DFT results

* In2CdSiAs4 (I-42m, No. 121): AFQMC on cohesion (against r²SCAN) change in cohesive energy on going from DFT to auxiliary-field QMC 0.07 eV atom⁻¹
* Sr3Ir2Zn3 (Cmcm): DFT (r2SCAN) density of states at the Fermi level 0.31 per eV per atom